First-principles data

- ZnMnCr4Se8 (F-43m), 600 K: r2SCAN frequency below which heat is carried (50%) 46 cm-1, frequency below which heat is carried (90%) 96 cm-1
- LaScGeO5 (C2/c), holes in the valence band: r²SCAN + spin-orbit coupling highest power factor over relaxation time (300 K) 16 ×10¹⁰ W/(m K² s), highest power factor over relaxation time (600 K) 29 ×10¹⁰ W/(m K² s), highest power factor over relaxation time (900 K) 29 ×10¹⁰ W/(m K² s)
- LaNi4B (P6/mmm), (10-11) facet, top layer La, then Ni and, on the other side, top layer Ni, then Ni and 2 Ni: r2SCAN mean surface energy 1.79 J/m², mean tensile surface stress averaged over directions 1.9 N/m
- TiS2 (P63mc): r²SCAN+rVV10 and r²SCAN mean electronic permittivity 15.37; vs experimental value: TiS2 (P-3m1): electronic permittivity = 13.7 (in the basal plane, infrared reflectivity)
- β-BaB2O4: r2SCAN formation energy -2.89 eV per atom
- CaCuAuSi2 (I-4m2): r2SCAN plasma frequency 5.60 eV, rms Fermi velocity 9.08 ×10⁵ m/s, resistivity times mean free path 14.5 ×10⁻¹⁶ Ω m², lowest plasma frequency 5.36 eV, highest plasma frequency 6.05 eV, resistivity times mean free path along best axis 12.5 ×10⁻¹⁶ Ω m²
- Cd4HgS4Te (Imm2): PET-OMat-S (machine-learned potential) lowest optical phonon at the zone centre (negative if imaginary) 26.81 cm⁻¹
- Al9Sb5Te6 (Pmm2): r²SCAN+rVV10 magnetic moment 0.00 μB per atom